Calculated properties

Zn5NiLa2 (Cmcm) was studied in DFT-r2SCAN, where its g(EF) equals 0.62 per eV per atom.
AgSc4 (C2/m) was studied in DFT-r2SCAN, where its g(EF) equals 1.06 per eV per atom.
Within r2SCAN+rVV10, AuMnTe4 (P2/m) is found to have a g(EF) of 0.30 per eV per atom.
In2La5 (Ibam) was studied in DFT-r2SCAN, where its g(EF) equals 0.95 per eV per atom.
AlCu5 (Cmmm) was studied in DFT-r2SCAN, where its g(EF) equals 0.29 per eV per atom.
AmSeS (P2_1/c) was studied in DFT-r2SCAN, where its g(EF) equals 1.04 per eV per atom.
Ni6ScSi6 (P6/mmm) was studied in DFT-r2SCAN, where its g(EF) equals 0.30 per eV per atom.
Within DFT-r2SCAN, Ca2CuGa3 (Pmm2) is found to have a g(EF) of 0.40 per eV per atom.
Sc3ZnCa3S8 (R-3m) was studied in DFT-r2SCAN, where its g(EF) equals 0.23 per eV per atom.
Ba6PdPt2Au (R3) was studied in DFT-r2SCAN, where its g(EF) equals 0.65 per eV per atom.
Al8Cu4Yb (I4/mmm) was studied in DFT-r2SCAN, where its g(EF) equals 0.24 per eV per atom.
TaNb2O6 (P42/mnm) was studied in DFT-r2SCAN, where its g(EF) equals 0.24 per eV per atom.
Within DFT-r2SCAN, Nb5ScC5 (C2/m) is found to have a g(EF) of 0.33 per eV per atom.
Al11CoY (C2/m) was studied in DFT-r2SCAN, where its g(EF) equals 0.42 per eV per atom.
Within DFT-r2SCAN, Y4CuAg2Al (R-3m) is found to have a g(EF) of 0.68 per eV per atom.
RuSc (Imma) was studied in DFT-r2SCAN, where its g(EF) equals 0.53 per eV per atom.
Within r2SCAN+rVV10, Bi4Pt3RhSr2 (P-4m2) is found to have a g(EF) of 0.58 per eV per atom.
Within DFT-r2SCAN, Al4PtCo3 (P4/mmm) is found to have a g(EF) of 0.22 per eV per atom.
Within DFT-r2SCAN, Mg3Cu2Al (Fd-3m) is found to have a g(EF) of 0.24 per eV per atom.
Within DFT-r2SCAN, Fe2CaAsP (I4mm) is found to have a g(EF) of 0.14 per eV per atom.
Within DFT-r2SCAN, AuCu15Pt4 (P4/mmm) is found to have a g(EF) of 0.31 per eV per atom.
Sc4AlN2S (P-6m2) was studied in DFT-r2SCAN, where its g(EF) equals 0.41 per eV per atom.
Sr2PdSn (Amm2) was studied in DFT-r2SCAN, where its g(EF) equals 0.60 per eV per atom.
Within DFT-r2SCAN, GaCu2Se2S (Cc) is found to have a g(EF) of 0.50 per eV per atom.